Computed values

orthorhombic Y$_3$Ga$_2$Al$_7$ intermetallic (space group Cmmm) by DFT (r2SCAN) → wavelength (dip in reflectance) 580 nm, reflectance (dip in reflectance) 56 %
orthorhombic HfGaSn intermetallic (space group Cmcm) by DFT (r2SCAN) → mean Bader basin volume (Hf) 16.2 Å³, mean Bader basin volume (Ga) 20.4 Å³, mean Bader basin volume (Sn) 23.7 Å³
hexagonal V$_2$Ni$_3$Si (vanadium nickel silicide) (space group P6$_3$/mmc) by DFT (r2SCAN) → site moments (V) 1.28 μB, site moments (Ni) 0.40 μB, site moments (Si) -0.06 μB
monoclinic ordered CaHf$_{0.5}$Zr$_{0.5}$O$_3$ (space group P2$_1$/c), $\mathrm{V_{Zr}}$ defect by r2SCAN with HSE06 band edges → unpaired electrons (charge +4) 0.00, unpaired electrons (charge +2) 0.00, unpaired electrons (charge +1) 1, unpaired electrons (charge 0) 0.00, unpaired electrons (charge -3) 1, unpaired electrons (charge -4) 0.00
rhombohedral ordered Hg$_{0.4}$Zn$_{0.6}$Se$_{0.6}$Te$_{0.4}$ (space group R3m) by M06 → calculated band gap 0.63 eV
Hf3Sn7O20 (space group P2/m) by DFT (r2SCAN) → calculated band gap 2.09 eV
cubic hafnium tungstate, mobile electrons by r2SCAN+SOC (remark: The electrons are so heavy that they may hop rather than move in bands, which the calculation assumes) → highest power factor over relaxation time (300 K) 9.9 ×10¹⁰ W/(m K² s), highest power factor over relaxation time (600 K) 11 ×10¹⁰ W/(m K² s), highest power factor over relaxation time (900 K) 10 ×10¹⁰ W/(m K² s)
orthorhombic ordered BiTe$_{0.5}$S$_{2.5}$ (space group Cmcm) by r2SCAN+SOC (remark: The undoped crystal's own electrons and holes change the coefficient by 10 μV/K or more up to 10¹⁹ per cm³ at 600 K and up to 10²⁰ at 900 K, and the second set's often at heavier doping and lower temperature too. Those values, of which some even have their sign reversed, hang on the gap, and on giving electrons and holes the same relaxation time. r2SCAN usually makes a gap too narrow. HSE06 gives these bands a gap of 0.59 eV) → undoped conductivity over relaxation time (300 K) 0.0043 ×10¹⁸ per Ω m s, undoped conductivity over relaxation time (600 K) 0.49 ×10¹⁸ per Ω m s, undoped conductivity over relaxation time (900 K) 2.8 ×10¹⁸ per Ω m s
monoclinic CsGaSe$_2$O$_6$ (space group C2/m) by DFT (r2SCAN) → energy above hull 0.0 meV/atom, cohesive energy 3.97 eV/atom, density 4.53 g/cm³
tetragonal BaSrHgSn intermetallic (space group P4/nmm), temperature: 300, bands: hse06, carriers: holes, doping: 19 by phonons at Γ and the response to a field (r2SCAN) → static permittivity, as AMSET was given it 61.9, polar phonon's effective energy 11 meV
Pt5InSi (space group P4/mmm) by DFT (r2SCAN) (remark: metallic, and in good metals electrons carry most of the heat) → electronic thermal conductivity by Wiedemann Franz at 300 K 47 W/(m K), bulk over shear modulus 2.96, longitudinal sound speed 4.39 km/s, transverse sound speed 2.12 km/s, mean sound speed 2.38 km/s, Debye temperature 282 K, minimum lattice thermal conductivity 0.76 W/(m K)
Pt$_2$B(0001)/MgAl$_2$O$_4$(111) by r2SCAN+rVV10 (remark: this method failed a lab check: work of separation) → work of separation 2.04 J/m²